Simulation summary

At the hybrid DFT (HSE06) level, Bi1 In1 Te2 in R-3m shows a calculated bandgap energy of 0.00 eV.

At the hybrid DFT (HSE06) level, PbF2 in Fm-3m shows a calculated bandgap energy of 5.72 eV. Experimentally, it has a band gap of 5.0 eV (CaF2 type, approximate).

According to AM05, Al1 C4 Hf2 Ti1 in Pmmm has a calculated bandgap energy of 0.00 eV.

At the WC level, Al1 C2 Ru1 Zr4 in P-6m2 (at 4 GPa) shows a calculated bandgap energy of 0.00 eV.

According to hybrid DFT (HSE06), Cu1 Li7 Mg48 O64 Sc8 in I4/mmm has a calculated bandgap energy of 3.72 eV.

At the DD-r2SCANH with spin-orbit coupling level, Sr3Ge2P4 in P21/c shows a calculated bandgap energy of 1.66 eV.

According to hybrid DFT (HSE06), Si3 Sn1 in P3m1 ((0001) in-plane biaxial strain of -0.75%) has a calculated bandgap energy of 0.47 eV.

According to vdW-DF2, C2 Sb1 Ti4 Zn1 in P-6m2 (in the unit cell of Ti4AuC2Sb) has a calculated bandgap energy of 0.00 eV.

At the r2SCANh level, Cd1 Mg3 O4 in Pmn21 shows a calculated bandgap energy of 3.59 eV.

At the r2SCAN+rVV10 level, Co2 Sn1 Zn1 in Fm-3m shows a calculated bandgap energy of 0.00 eV.

According to hybrid DFT (HSE06), Cl6 Cs2 Ir1 Na1 in Fm-3m has a calculated bandgap energy of 3.07 eV.

According to hybrid DFT (HSE06), As3 Ga5 Te3 in Pmm2 has a calculated bandgap energy of 0.38 eV.